{"compound": "BaIBr", "space_group": "No. 62", "method": "full matrix elements in PBEsol, on HSE06's bands", "electron mobility from full matrix elements [cm²/(V s)]": 23, "hole mobility from full matrix elements [cm²/(V s)]": 7}
{"compound": "Cd3BeS4", "space_group": "No. 121", "method": "full matrix elements in PBEsol, on HSE06's bands", "electron mobility from full matrix elements [cm²/(V s)]": 320}